- Si₃₄Te₆₆ glass: r2SCAN with HSE06's shift (remark: a learned potential made the glass) refractive index at 1550 nm 2.931
- MgCd₄Se₂Te₃ (R3m, rhombohedral): HSE06 hybrid DFT calculated band gap 1.20 eV
- TlSmTe₂ (R-3m, rhombohedral), 300 K: r2SCAN+rVV10 median free path (heat carriers) 17 nm, median speed (heat carriers) 1.4 km/s, median lifetime (heat carriers) 11 ps
- YMgPt2Al2 (P-3m1): r2SCAN meta-GGA width of hyperbolic range 0.00 eV, mean interband ε2 from 800 to 2500 nm 32
- ZnNb₄S₈ (P6₃/mmc, hexagonal): r2SCAN meta-GGA volume 18.6 Å³/atom
- cubic BAs (F-43m, cubic): Boltzmann equation in r2SCAN share of the lattice thermal conductivity that is tunnelling between modes at 300 K by the Boltzmann equation in r2SCAN 0.04 %, ratio of the best direction's lattice thermal conductivity to the worst's at 300 K by the Boltzmann equation in r2SCAN 1.00, lattice thermal conductivity in its worst direction at 300 K by the Boltzmann equation in r2SCAN 1412.33 W/(m K), mean width of the phonons, as a share of their frequency, at 300 K by the Boltzmann equation in r2SCAN 0.03 %, mean lattice thermal conductivity at 300 K by the Boltzmann equation in r2SCAN 1412.33 W/(m K), mean lattice thermal conductivity in r2SCAN at 300 K in grains of 20 nm 24.5 W/(m K); vs measured: thermal conductivity 1300 W/(m K) (zincblende, single crystal, 298 K)
- FeRhPdPt (I-4m2, tetragonal): r2SCAN meta-GGA net moment 1.30 μB/atom
- La₆FeBi₂ (Fm-3m, cubic): r2SCAN+rVV10 interband ε2 (3 eV) 17, interband ε2 (5 eV) 8.3
- cinnabar-type HgSe, strained +2.4% in shear between [11-20] and [1-100]: optB88-vdW calculated band gap 0.74 eV; vs measured: unstrained HgSe (F-43m): band gap 0.0 eV (zero-gap material)
- argyrodite Li₆O(PO₄)Cl: r2SCAN meta-GGA bulk over shear modulus 2.25, longitudinal sound speed 6.80 km/s, transverse sound speed 3.59 km/s, mean sound speed 4.02 km/s, Debye temperature 544 K, minimum lattice thermal conductivity 1.6 W/(m K)
- Pd₈In₂S (P4/mmm, tetragonal): r2SCAN meta-GGA elastic constant (C11) 207 GPa, elastic constant (C12) 142 GPa, elastic constant (C13) 127 GPa, elastic constant (C33) 221 GPa, elastic constant (C44) 51.1 GPa, elastic constant (C66) 72.3 GPa
- La₂IrAg (P2₁/m, monoclinic): r2SCAN meta-GGA colour CIELAB (L*) 76, colour CIELAB (a*) -1, colour CIELAB (b*) -2, colour CIELAB (C*) 3
- Sr2PdAg3Ga4 (P-4m2): r2SCAN meta-GGA elastic constant (C11) 90.9 GPa, elastic constant (C12) 36.4 GPa, elastic constant (C13) 63.6 GPa, elastic constant (C33) 84.0 GPa, elastic constant (C44) 26.9 GPa, elastic constant (C66) 19.4 GPa
- ScZr₂In (I4/mmm, tetragonal): r2SCAN meta-GGA mean spins with what they induce (Sc) 0.83 μB
- Y6C3Te (P21/m): r2SCAN meta-GGA mean Bader charge (Y) 1.47 e, mean Bader charge (C) -2.42 e, mean Bader charge (Te) -1.60 e
- La₃NiInS₇ (P6₃, hexagonal): r2SCAN meta-GGA distance to the next valence band of its spin 0.00 eV
- La₂Pd₂Te (P4/mbm, tetragonal): r2SCAN+rVV10 mean Bader basin volume (La) 21.8 Å³, mean Bader basin volume (Pd) 23.4 Å³, mean Bader basin volume (Te) 32.7 Å³
- WSeTe (Pmmn, orthorhombic), 2D slab, 2L: r2SCAN+rVV10 cleavage energy 0.37 J/m2
- C11H9F2NO3 (P21): r2SCAN + SOC valence spin splitting 1 meV, conduction spin splitting 0.00 meV
- InSbS₄ (P2/m, monoclinic), mobile electrons: r2SCAN + SOC (remark: The undoped crystal's own electrons and holes change the coefficient by 10 μV/K or more up to 10¹⁸ per cm³ at 600 K and up to 10¹⁹ at 900 K, and the second set's often at heavier doping and lower temperature too. Those values hang on the gap, and on giving electrons and holes the same relaxation time. r2SCAN usually makes a gap too narrow. HSE06 gives these bands a gap of 1.13 eV) highest power factor over relaxation time (with a coefficient of at least 100 microvolt per K, 600 K) 15 ×10¹⁰ W/(m K² s)
- Ni₂AuGa (P4/mmm, tetragonal), biaxial ε∥ = +1.2%, (001) plane: HSE06 hybrid DFT calculated band gap 0.00 eV
- DySb₃S₆ (P2₁/m, monoclinic): r2SCAN+rVV10 energy of formation -0.80 eV/atom
- Sc₈As₄S₃ (C2/m, monoclinic): r2SCAN meta-GGA phonon-limited resistivity at 300 K 45.0 μΩ cm
- Er₁₀Ru₁₀C₁₉ (Cm, monoclinic): r2SCAN meta-GGA resistivity times mean free path along worst axis 218 ×10⁻¹⁶ Ω m²